First-principles data

Compound, Symmetry, Functional, Absorption of a small sphere in water (400 to 700 nm) [μm²/μm³], Absorption of a small sphere in water (700 to 1350 nm) [μm²/μm³]
tetragonal CeYBiO₂, I4mm, r2SCAN meta-GGA, 20, 14